| Crystal | Space group | Case | Method | Mean width of the phonons, as a share of their frequency, at 300 K by the Boltzmann equation in a learned potential [%] |
|---|---|---|---|---|
| Rb3CuO2 | P41212, no. 92 | temperature: 300 | Boltzmann equation in PET-MAD, on a structure that the potential relaxed and DFT didn't | 19.70 |
| CsTl2ZnCl5 | I4/mcm | temperature: 300 | Boltzmann equation in PET-MAD, on a structure that the potential relaxed and DFT didn't | 23.84 |